formula & method & remark & Kubo-Greenwood resistivity at 300 K [μΩ cm] \\
\hline
a-Ta$_{40}$Ti$_{36}$Si$_{24}$ & r²SCAN & a learned potential made the glass & 202 \\
a-Zr$_{54}$W$_{28}$Al$_{18}$ & r²SCAN & a learned potential made the glass & 160 \\
a-Ta$_{78}$Ni$_{22}$ & r²SCAN & a learned potential made the glass; some cells are partly ordered & 152 \\
a-Ta$_{62}$Cu$_{38}$ & r²SCAN & a learned potential made the glass; some cells are partly ordered & 153 \\